Calculated properties

At the r2SCAN level, WCrNi2P4 (Pmmn, No. 59) shows a volume of the conventional unit cell of 209.3 Å³ and a number of atoms in the cell of 16.
At the PBEsol level, AlIn3N4 (Pm-3m, No. 221) shows a volume of the conventional unit cell of 93.56 Å³ and a number of formula units Z of 1.
According to r2SCAN, Sc4AlN3 (P63/mmc, No. 194) has a volume of the conventional unit cell (Z = 2) of 220.0 Å³.
At the r2SCAN level, MAB phase Mn2AlB2 shows a volume of the conventional unit cell (Z = 2) of 95.90 Å³.
According to PBEsol, ZnIn3AsSe4 (P1, No. 1) has a volume of the conventional unit cell (9 atoms) of 243.6 Å³ and a volume per atom of 27.06 Å³.
At the HSE06+D3 level, Na4SrBi2 (Fd-3m, No. 227) shows a volume of the conventional unit cell (112 atoms) of 3255 Å³.
According to PBE+D4, In2GaAs3 (Imm2) has a volume of the conventional unit cell of 317.7 Å³, a number of formula units Z of 2 and a volume per atom of 26.48 Å³.
According to SCAN, Ti2IrPtSi4 (Pm, No. 6) has a volume of the conventional unit cell (Z = 1) of 111.9 Å³.
According to r2SCAN, BaCoGaN2 (P21/c, No. 14) has a volume of the conventional unit cell of 312.4 Å³ and a number of formula units Z of 4.
At the SCAN level, BeS2 (Cccm, No. 66) shows a volume of the conventional unit cell (12 atoms) of 249.5 Å³.
At the PBEsol level, A15 Mo3Pt (Pm-3n, No. 223) shows a volume of the conventional unit cell (8 atoms) of 121.4 Å³.
According to r2SCAN, Pt2NiIn (I4/mmm) has a volume of the conventional unit cell of 122.0 Å³ and a number of atoms in the cell of 8.
At the r²SCAN+U level, Pb4Fe2Cr3Sb3O16 (Cm, No. 8) shows a volume of the conventional unit cell of 838.3 Å³, a number of atoms in the cell of 56 and a volume per atom of 14.97 Å³.
According to PBE, Ta2TiVSi4 (P2/m, No. 10) has a volume of the conventional unit cell of 129.7 Å³ and a number of formula units Z of 1.
At the WC level, ordered MgSn0.5Ge0.5As2 (I-4, No. 82) shows a volume of the conventional unit cell of 424.7 Å³ and a number of atoms in the cell of 16.
At the r2SCAN level, AgCu2Sc3S6 (P31m) shows a volume of the conventional unit cell (Z = 1) of 229.2 Å³.
According to MACE-MPA-0 (machine-learned potential), weberite Sr2Sb2O7 has a volume of the conventional unit cell (44 atoms) of 619.6 Å³ and a volume per atom of 14.08 Å³.
At the PET-OMat-S (machine-learned potential) level, ZnCu2Al2Te6 (P1, No. 1) shows a volume of the conventional unit cell (Z = 1) of 322.5 Å³.
At the r2SCAN level, Rb2LaNb2O7 (Cmcm, No. 63) shows a volume of the conventional unit cell of 728.2 Å³, a number of formula units Z of 4 and a volume per atom of 15.17 Å³.
At the PBEsol level, TiMo4 (I4/m, No. 87) shows a volume of the conventional unit cell of 152.7 Å³ and a number of atoms in the cell of 10.
According to PBEsol, CuMnS2 (R-3m, No. 166) has a volume of the conventional unit cell (hexagonal axes) of 188.2 Å³ and a number of atoms in the cell of 12.
At the r²SCAN+U level, BaFe2O4 (Cmc21, No. 36) shows a volume of the conventional unit cell (56 atoms) of 872.5 Å³ and a volume per atom of 15.58 Å³.
At the PBE level, Li2MnTeO6 (P-31c) shows a volume of the conventional unit cell (20 atoms) of 215.0 Å³ and a volume per atom of 10.75 Å³.
At the SevenNet-0 (machine-learned potential) level, Ti4Mn2FePd (I-4m2) shows a volume of the conventional unit cell (Z = 4) of 438.0 Å³.
At the PBEsol level, K2CAs2 (I4/mmm) (remark: doubtful) shows a volume of the conventional unit cell of 401.4 Å³ and a number of formula units Z of 2.
At the HSE06 level, Fr2TlAlF6 (Fm-3m) shows a volume of the conventional unit cell (40 atoms) of 784.9 Å³ and a volume per atom of 19.62 Å³.
According to HSE12s, CaTaNbRu3 (I4/mmm) has a volume of the conventional unit cell (Z = 4) of 408.9 Å³.
According to LDA, MgAs2O6 (C2/m, No. 12) has a volume of the conventional unit cell (18 atoms) of 214.8 Å³.
At the r2SCAN level, MgTi4N5 (Immm) shows a volume of the conventional unit cell of 190.2 Å³ and a number of formula units Z of 2.
According to PBEsol, ordered Ga0.5Al0.5Sb (P3m1, No. 156) has a volume of the conventional unit cell of 115.8 Å³, a number of atoms in the cell of 4 and a volume per atom of 28.95 Å³.
At the r2SCAN level, half-Heusler TiIrSn shows a volume of the conventional unit cell of 235.1 Å³ and a number of formula units Z of 4.
According to r2SCAN, CsCu2AsO4 (I4/mcm, No. 140) has a volume of the conventional unit cell (32 atoms) of 667.5 Å³.